Q: What does r2SCAN meta-GGA give for Y2AuAl2 in C2/m?
A: The Y 4d orbital occupancy per atom is 2.0, the barycentre of the filled part of the Y 4d band referenced to the Fermi energy is -1.85 eV, the Au 5d orbital occupancy per atom is 9.5, the barycentre of the filled part of the Au 5d band referenced to the Fermi energy is -5.32 eV, the Al 3p orbital occupancy per atom is 2.5 and the barycentre of the filled part of the Al 3p band referenced to the Fermi energy is -2.14 eV.